Calculated properties

With r2SCAN+rVV10, we obtain for C₇H₁₆AgB₁₁N₄ (P1̄) a mean electron effective mass of 8.10 electron masses.